Computed values

Au2MgSiSe2Te2 (C2)
functional: PBEsol
Mg-site bond length averaged over the 4 nearest neighbours: 2.843 angstrom